Calculated properties

With r²SCAN+rVV10, we obtain for the rubidium calcium bromide Rb4CaBr6 (R-3c) an elastic modulus c11 of 25.9 GPa, an elastic modulus c12 of 10.8 GPa, an elastic modulus c13 of 9.8 GPa, an elastic modulus c33 of 32.4 GPa, an elastic modulus c44 of 11.1 GPa and an elastic modulus c14 of 0.2 GPa.
With r²SCAN, we obtain for Hf4ZnC2S (P-6m2) a N(E_F) of 0.39 per eV per atom.